Simulation summary

InSb(100) [F4̄3m] covered by PbS(100) [Fm3̄m] / r2SCAN+rVV10 / work of separation 0.50 J/m^2 / shortest interatomic distance across the interface 2.66 angstrom